Calculated properties

C25H35NO4 in P1
functional: r2SCAN+rVV10
formation enthalpy: -0.21 eV atom⁻¹

Ag3Ni2 in R-3m
functional: r²SCAN
formation enthalpy: 0.28 eV atom⁻¹

Ca2InRh2Sn3 in Cm
functional: r²SCAN
formation enthalpy: -0.69 eV atom⁻¹

Ta6NbGa in Pm-3
functional: r²SCAN
average Bader charge of Ta: 0.14 e
average Bader charge of Nb: 0.04 e
average Bader charge of Ga: -0.91 e

Mn3Fe5 in Cmmm
functional: r²SCAN
volume per atom: 12.3 Å^3/atom

K2ScTe8Y in P422
functional: PET-OMat-S (machine-learned potential)
volume per atom: 34.0 Å^3/atom

AsC2Nb4Sb in P-6m2
functional: r²SCAN
reflectance at a wavelength of 450 nm: 48 %
reflectance at a wavelength of 550 nm: 55 %
reflectance at a wavelength of 633 nm: 56 %
reflectance at a wavelength of 650 nm: 58 %

LaNi2SbSn in P4/nmm
functional: r²SCAN
formation enthalpy: -0.71 eV atom⁻¹

Sn3GeS4 in Pm, at 300 K
functional: r2SCAN+rVV10
percentage ratio of third-order to harmonic forces under classical thermal sampling: 21
percentage of the inverse lifetime of heat-carrying phonons due to four-phonon collisions: 9
coherences' conductivity κ_C as a percentage of total lattice thermal conductivity: 5

InGa2AlP2N2 in P2, +2% uniaxial strain along [010]
functional: r²SCAN
longest P–neighbour distance in the first coordination sphere: 2.436 Å
strain averaged over the two transverse directions: -0.669 %

RuTa8Ti2 in C2/m
functional: r²SCAN
formation enthalpy: -0.08 eV atom⁻¹

Sr2MgAg2 in C2/c
functional: r²SCAN
average Bader charge of Sr: 1.27 e
average Bader charge of Mg: 0.67 e
average Bader charge of Ag: -1.61 e